Within DFT-r2SCAN, SrPdZn$_{2}$Ge (Imm2) is found to have a states at the Fermi level of 0.40 per eV per atom.
YPd$_{7}$Cu$_{5}$ (Imm2) was studied in DFT-r2SCAN, where its states at the Fermi level equals 0.27 per eV per atom.
Within DFT-r2SCAN, Sc$_{2}$ZrGa$_{4}$ (Immm) is found to have a states at the Fermi level of 0.51 per eV per atom.
Within DFT-r2SCAN, Zr$_{2}$TiNi$_{2}$Pd$_{2}$As$_{4}$ (Pm) is found to have a states at the Fermi level of 0.14 per eV per atom.
Within DFT-r2SCAN, Ba5Sr2Zn (Pbam) is found to have a states at the Fermi level of 0.71 per eV per atom.
SrCaPdSi$_{3}$ (Fmmm) was studied in DFT-r2SCAN, where its states at the Fermi level equals 0.36 per eV per atom.
Within DFT-r2SCAN, Ni$_{3}$B (I$\bar{4}$) is found to have a states at the Fermi level of 0.67 per eV per atom.
Ti$_{2}$Ni$_{3}$PdAl$_{2}$ (P$\bar{4}$m2) was studied in DFT-r2SCAN, where its states at the Fermi level equals 0.82 per eV per atom.
Within DFT-r2SCAN, VAu (C2/m) is found to have a states at the Fermi level of 0.60 per eV per atom.
TaNbAuZn (Cmm2) was studied in DFT-r2SCAN, where its states at the Fermi level equals 0.51 per eV per atom.
YZrGe$_{4}$ (Amm2) was studied in DFT-r2SCAN, where its states at the Fermi level equals 0.26 per eV per atom.
Au$_{4}$In (C2/m) was studied in DFT-r2SCAN, where its states at the Fermi level equals 0.28 per eV per atom.
La$_{6}$ZrO$_{12}$ (R$\bar{3}$) was studied in DFT-r2SCAN, where its states at the Fermi level equals 0.39 per eV per atom.
V$_{5}$Mn$_{3}$ (P4/mmm) was studied in DFT-r2SCAN, where its states at the Fermi level equals 0.51 per eV per atom.
Within DFT-r2SCAN, Sc$_{2}$Ru$_{3}$Sn$_{5}$ (I$\bar{4}$3m) is found to have a states at the Fermi level of 0.47 per eV per atom.
Pd2PtCd (Cmmm) was studied in DFT-r2SCAN, where its states at the Fermi level equals 0.62 per eV per atom.
Ti$_{4}$Nb$_{3}$ (P2$_{1}$/m) was studied in DFT-r2SCAN, where its states at the Fermi level equals 1.26 per eV per atom.
LaSbTe (P4/nmm) was studied in r2SCAN+rVV10, where its states at the Fermi level equals 0.23 per eV per atom.
Within DFT-r2SCAN, Zr5Al3 (I4/mcm) is found to have a states at the Fermi level of 0.64 per eV per atom.
Within DFT-r2SCAN, Gd$_{2}$Co$_{3}$Ge$_{5}$ (C2/c) is found to have a states at the Fermi level of 0.32 per eV per atom.
ZnMnZrS$_{4}$ (Imma) was studied in DFT-r2SCAN, where its states at the Fermi level equals 0.062 per eV per atom.
Within DFT-r2SCAN, Y$_{3}$Co$_{3}$Si$_{7}$ (Amm2) is found to have a states at the Fermi level of 0.43 per eV per atom.
Within DFT-r2SCAN, SnGe$_{7}$ (P$\bar{4}$3m) is found to have a states at the Fermi level of 0.006 per eV per atom.
Within DFT-r2SCAN, La$_{2}$PdSi$_{2}$ (C2/m) is found to have a states at the Fermi level of 0.43 per eV per atom.